Simulation summary

1. YLuNb2O8 [C2]: DFT-PBEsol K0 159 GPa